{"compound": "InAl2Sb3", "space_group": "Cc", "method": "r2SCAN+rVV10", "unit-cell volume (24 atoms) [Å³]": 739.7}
{"compound": "GeSiO4", "space_group": "Cmmm", "method": "MACE-MPA-0 (machine-learned potential)", "unit-cell volume [Å³]": 106.5, "number of atoms in the cell": 12}